Simulation summary

At the r2SCAN level, La<sub>4</sub>IrPd (C2/c, #15) shows an E above hull of 58 meV/atom, a cohesive energy of 5.07 eV/atom, a density of states at the Fermi level of 1.05 per eV per atom, an unrenormalised electronic heat capacity coefficient of 14.76 mJ/(mol K²), a crystal density of 7.38 g/cm3 and a heat of formation with spin-orbit effects included of -0.573 eV/atom. According to r2SCAN, Am<sub>2</sub>Ge (P-62m, #189) has an E above hull of 12 meV/atom, a cohesive energy of 3.44 eV/atom, a density of states at the Fermi level of 0.81 per eV per atom, an unrenormalised electronic heat capacity coefficient of 5.73 mJ/(mol K²), a crystal density of 11.34 g/cm3 and a heat of formation with spin-orbit effects included of -0.644 eV/atom. At the r2SCAN level, Pt2FeAl (Pmmm) shows an E above hull of 50 meV/atom, a cohesive energy of 5.58 eV/atom, a density of states at the Fermi level of 0.47 per eV per atom, an unrenormalised electronic heat capacity coefficient of 4.44 mJ/(mol K²), a crystal density of 13.9 g/cm3 and a heat of formation with spin-orbit effects included of -0.653 eV/atom. According to r2SCAN, ScHf<sub>4</sub>Co<sub>5</sub> (P4/mmm, #123) has an E above hull of 3 meV/atom, a cohesive energy of 5.72 eV/atom, a density of states at the Fermi level of 0.36 per eV per atom, an unrenormalised electronic heat capacity coefficient of 8.6 mJ/(mol K²), a crystal density of 11.02 g/cm3 and a heat of formation with spin-orbit effects included of -0.413 eV/atom.